First-principles data

Compound	lab value	Theory	Remark	Result
I-42d CdSnAs2(100) on P-4m2 CdZnTe2(001) [zincblende (100)], fit 3	-	r²SCAN+rVV10 with HSE06 band edges	not checked against measurements	valence band discontinuity ΔE_v (positive if higher in CdSnAs2) 0.47 eV; conduction band discontinuity ΔE_c (positive if higher in CdSnAs2) -0.87 eV
P42/mnm SnO2(100) on P21 Te2O5(001)	-	r²SCAN+rVV10 with HSE06 band edges	-	valence band discontinuity ΔE_v (positive if higher in SnO2) -0.0814 eV; conduction band discontinuity ΔE_c (positive if higher in SnO2) -0.563 eV
tetragonal GeO2(110)/cubic GaAs(110) heterointerface	-	r²SCAN+rVV10 with HSE06 band edges	-	valence band discontinuity ΔE_v (positive if higher in GeO2) -2.50 eV; conduction band discontinuity ΔE_c (positive if higher in GeO2) -0.0580 eV
cubic GeTe(100)/tetragonal AlInP2(100) [zincblende (110)] heterointerface	-	r²SCAN+rVV10 with HSE06 band edges	-	valence band discontinuity ΔE_v (positive if higher in GeTe) 0.68 eV; conduction band discontinuity ΔE_c (positive if higher in GeTe) -1.23 eV
cubic PbS(100)/cubic CdS(100) heterointerface	-	r²SCAN+rVV10 with HSE06 band edges	-	valence band discontinuity ΔE_v (positive if higher in PbS) 1.49 eV
hexagonal InGaO3(0001)/InSe(0001) [P6_3/mmc] heterointerface	-	r²SCAN+rVV10 with HSE06 band edges	-	valence band discontinuity ΔE_v (positive if higher in InGaO3) -1.30 eV; conduction band discontinuity ΔE_c (positive if higher in InGaO3) 0.87 eV
R-3m KLaO2(0001) on Pmn21 Cu2MgSiS4(010)	-	r²SCAN+rVV10 with HSE06 band edges	-	valence band discontinuity ΔE_v (positive if higher in KLaO2) 2.19 eV; conduction band discontinuity ΔE_c (positive if higher in KLaO2) 4.22 eV
ilmenite-type CaSnO3(01-12)/orthorhombic AlInN2(100) [wurtzite (11-20)] heterointerface, lattice match 2	-	r²SCAN+rVV10 with HSE06 band edges	-	valence band discontinuity ΔE_v (positive if higher in CaSnO3) -1.93 eV; conduction band discontinuity ΔE_c (positive if higher in CaSnO3) 0.362 eV
tetragonal AlInAs2(112) [zincblende (110)]/tetragonal AlInP2(112) [zincblende (110)] heterointerface, lattice match 2	-	r²SCAN+rVV10 with HSE06 band edges	not checked against measurements	valence band discontinuity ΔE_v (positive if higher in AlInAs2) 0.56 eV; conduction band discontinuity ΔE_c (positive if higher in AlInAs2) -0.23 eV
R-3m B6O(0001) on Fm-3m MgSe(100), fit 2	-	r²SCAN+rVV10 with HSE06 band edges	-	valence band discontinuity ΔE_v (positive if higher in B6O) 0.140 eV; conduction band discontinuity ΔE_c (positive if higher in B6O) 0.407 eV
orthorhombic CdP2(100)/tetragonal Ca4Sb2O(001) heterointerface	-	r²SCAN+rVV10 with HSE06 band edges	-	valence band discontinuity ΔE_v (positive if higher in CdP2) -0.32 eV; conduction band discontinuity ΔE_c (positive if higher in CdP2) 0.43 eV
tetragonal AgInSe2(101)/B2 TlCl(110) heterointerface	-	r²SCAN+rVV10 with HSE06 band edges	-	valence band discontinuity ΔE_v (positive if higher in AgInSe2) 0.99 eV
hexagonal ZnS(0001)A/tetragonal TeO2(110) heterointerface	-	r²SCAN+rVV10 with HSE06 band edges	-	valence band discontinuity ΔE_v (positive if higher in ZnS) -0.40 eV; conduction band discontinuity ΔE_c (positive if higher in ZnS) -1.08 eV
monoclinic HfS3(001)/monoclinic BiVO4(010) heterointerface	-	r²SCAN+rVV10 with HSE06 band edges	-	valence band discontinuity ΔE_v (positive if higher in HfS3) 1.31 eV
tetragonal CdGeAs2(110)/cubic AlAs(110) heterointerface	-	HSE06	not checked against measurements	valence band discontinuity ΔE_v (positive if higher in CdGeAs2) 0.57 eV; conduction band discontinuity ΔE_c (positive if higher in CdGeAs2) -0.95 eV
monoclinic SrBi2O4(100)/orthorhombic GeSe(001) heterointerface	-	r²SCAN+rVV10 with HSE06 band edges	-	valence band discontinuity ΔE_v (positive if higher in SrBi2O4) -0.83 eV; conduction band discontinuity ΔE_c (positive if higher in SrBi2O4) 1.37 eV
hexagonal MgTe(10-10)/monoclinic PbTi3O7(101) heterointerface	-	r²SCAN+rVV10 with HSE06 band edges	-	valence band discontinuity ΔE_v (positive if higher in MgTe) 1.35 eV; conduction band discontinuity ΔE_c (positive if higher in MgTe) 1.18 eV
I-42d CuInTe2(110) on P-4m2 InGaSb2(112) [zincblende (110)], fit 2	-	HSE06	not checked against measurements	valence band discontinuity ΔE_v (positive if higher in CuInTe2) -0.38 eV; conduction band discontinuity ΔE_c (positive if higher in CuInTe2) 0.34 eV
rhombohedral InSe(0001)/tetragonal BaTiO3(100) heterointerface	-	r²SCAN+rVV10 with HSE06 band edges	-	valence band discontinuity ΔE_v (positive if higher in InSe) 1.57 eV; conduction band discontinuity ΔE_c (positive if higher in InSe) -0.60 eV
tetragonal CdSiAs2(110)/trigonal CaCd2P2(10-11) heterointerface	-	r²SCAN+rVV10 with HSE06 band edges	-	valence band discontinuity ΔE_v (positive if higher in CdSiAs2) -0.13 eV; conduction band discontinuity ΔE_c (positive if higher in CdSiAs2) -0.30 eV
Fd-3m Si(110) on P213 RuSi(110)	-	r²SCAN+rVV10 with HSE06 band edges	-	valence band discontinuity ΔE_v (positive if higher in Si) -0.211 eV; conduction band discontinuity ΔE_c (positive if higher in Si) 0.209 eV
B1 MgO(100)/SiC(110) [F-43m] heterointerface	the interface of MgO with SiC (4H): valence band offset = 3.65 eV (in size, 8 degree miscut substrate, photoemission), conduction band offset = 0.92 eV (in size, 8 degree miscut substrate, photoemission)	r²SCAN+rVV10 with HSE06 band edges	-	valence band discontinuity ΔE_v (positive if higher in MgO) -2.02 eV; conduction band discontinuity ΔE_c (positive if higher in MgO) 2.45 eV
MgAgAs-type HoAuSn(110)/rhombohedral AlF3(10-14) heterointerface	-	r²SCAN+rVV10 with HSE06 band edges	4f levels left out	valence band discontinuity ΔE_v (positive if higher in HoAuSn) 7.60 eV; conduction band discontinuity ΔE_c (positive if higher in HoAuSn) -3.11 eV
monoclinic HfS3(001)/trigonal Ge2Sb2Te5(0001) heterointerface	-	r²SCAN+rVV10 with HSE06 band edges	-	valence band discontinuity ΔE_v (positive if higher in HfS3) -1.95 eV; conduction band discontinuity ΔE_c (positive if higher in HfS3) -0.349 eV